Calculated properties

When W incorporated on the Sb sublattice in Li3SbO4 in P2/c is calculated with r2SCAN with HSE06 band edges, the number of singly occupied orbitals in the +1 charge state is 0.00, the number of singly occupied orbitals in the 0 charge state is 1 and the number of singly occupied orbitals in the -1 charge state is 0.00.
We ran r2SCAN with HSE06 band edges on Si on Al's site in GaAl7O12 in R-3 (site 6c at 0 0 0.35) (remark: further charges may be stable) and found that its number of singly occupied orbitals in the +1 charge state is 0.00 and its number of singly occupied orbitals in the 0 charge state is 1.
When a Ge vacancy in Sr2Ge3O8 in C2/m (Wyckoff position 4h (0, 0.26, 0.5)) is calculated with r2SCAN with HSE06 band edges, the number of singly occupied orbitals in the +2 charge state is 0.00, the number of singly occupied orbitals in the +1 charge state is 1, the number of singly occupied orbitals in the 0 charge state is 2, the number of singly occupied orbitals in the -1 charge state is 1, the number of singly occupied orbitals in the -2 charge state is 0.00 and the number of singly occupied orbitals in the -3 charge state is 1.
When Cr on Nb's site in Ba2LaNbO6 in C2/m is calculated with r2SCAN with HSE06 band edges, the number of singly occupied orbitals in the +1 charge state is 0.00, the number of singly occupied orbitals in the 0 charge state is 1, the number of singly occupied orbitals in the -1 charge state is 2 and the number of singly occupied orbitals in the -2 charge state is 3.
We ran r2SCAN+rVV10 with HSE06 band edges on a Te antisite on the Hg site in ordered Hg0.25Cd0.75Te in P-43m and found that its number of singly occupied orbitals in the +2 charge state is 0.00, its number of singly occupied orbitals in the +1 charge state is 1 and its number of singly occupied orbitals in the 0 charge state is 0.00.
When a H vacancy in C9H5CrNO4 in P2_1/c (crystallographic site 4e, x/a = 0.47, y/b = 0.16, z/c = 0.99) is calculated with r2SCAN+rVV10 with HSE06 band edges, the number of singly occupied orbitals in the +1 charge state is 0.00, the number of singly occupied orbitals in the 0 charge state is 1 and the number of singly occupied orbitals in the -1 charge state is 0.00.
When Al incorporated on the Ge sublattice in Y4Ti3GeO14 in R-3m is calculated with r2SCAN with HSE06 band edges (remark: further charges may be stable), the number of singly occupied orbitals in the +2 charge state is 1 and the number of singly occupied orbitals in the -1 charge state is 0.00.
We ran r2SCAN+rVV10 with HSE06 band edges on Ce incorporated on the In sublattice in ordered In0.875Al0.125As in F-43m (4a site at (0, 0, 0)) and found that its number of singly occupied orbitals in the +1 charge state is 0.00 and its number of singly occupied orbitals in the 0 charge state is 1.
We ran r2SCAN with HSE06 band edges on an In antisite on the Ag site in Ag2InGaS4 in I-4 (2a site at (0, 0, 0)) and found that its number of singly occupied orbitals in the +2 charge state is 0.00, its number of singly occupied orbitals in the +1 charge state is 1 and its number of singly occupied orbitals in the 0 charge state is 0.00.
We ran r2SCAN+rVV10 with HSE06 band edges on interstitial H in Ca2BiF in P2_1/c and found that its number of singly occupied orbitals in the +1 charge state is 0.00, its number of singly occupied orbitals in the 0 charge state is 1 and its number of singly occupied orbitals in the -1 charge state is 0.00.
When N incorporated on the S sublattice in ordered Cd0.5Zn0.5S in P-4m2 is calculated with r2SCAN with HSE06 band edges, the number of singly occupied orbitals in the 0 charge state is 1 and the number of singly occupied orbitals in the -1 charge state is 0.00.
We ran r2SCAN with HSE06 band edges on Ga on Zn's site in AgZn3GaS5 in P1 (site 1a at 0.5 0.34 1.0) (remark: further charges may be stable) and found that its number of singly occupied orbitals in the +1 charge state is 0.00 and its number of singly occupied orbitals in the 0 charge state is 1.
When As on Se's site in LiTbSe2 in R-3m is calculated with r2SCAN with HSE06 band edges, the number of singly occupied orbitals in the +3 charge state is 0.00, the number of singly occupied orbitals in the +1 charge state is 2, the number of singly occupied orbitals in the 0 charge state is 1 and the number of singly occupied orbitals in the -1 charge state is 0.00.
When a Ge vacancy in Be2SnGeP4 in I-4 is calculated with r2SCAN with HSE06 band edges (remark: further charges may be stable), the number of singly occupied orbitals in the +1 charge state is 1 and the number of singly occupied orbitals in the 0 charge state is 0.00.
We ran r2SCAN+rVV10 with HSE06 band edges on a C vacancy in C15H10CdO6 in P2/c (on the 4g position, fractional coordinates 0.24, 0.37, 0.13) and found that its number of singly occupied orbitals in the +1 charge state is 1 and its number of singly occupied orbitals in the 0 charge state is 0.00.
We ran r2SCAN with HSE06 band edges on Ba incorporated on the Cs sublattice in CsMgH3 in R-3m (Wyckoff position 6c at (0, 0, 0.21)) (remark: further charges may be stable) and found that its number of singly occupied orbitals in the +1 charge state is 0.00 and its number of singly occupied orbitals in the 0 charge state is 1.